First-principles data

[DFT-r2SCAN] intermetallic Ba3Rh2In [#14]: Ba 5p orbital occupancy per atom = 5.9, occupied Ba 5p band centre relative to E_F = -13.83 eV, Rh 4d orbital occupancy per atom = 8.9, occupied Rh 4d band centre relative to E_F = -1.69 eV, In 5s orbital occupancy per atom = 1.5, occupied In 5s band centre relative to E_F = -5.53 eV
[DFT-r2SCAN] strontium copper zinc silicide SrCuZnSi2 [#119]: electronic DOS at the Fermi energy = 0.24 per eV per atom
[PBEsol+DMFT] Cu4NiSi2S7 [#5], external pressure of 1.5 GPa: largest persistent d-electron local moment in the paramagnet = 0.768 μB, largest instantaneous d-shell magnetic moment = 1.068 μB
[DFT-r2SCAN] Mo2Rh5Pt [Amm2]: Mo 4d PDOS at E_F (states/eV/Mo atom) = 0.70, Rh 4d PDOS at E_F (states/eV/Rh atom) = 0.87, Pt 5d PDOS at E_F (states/eV/Pt atom) = 0.59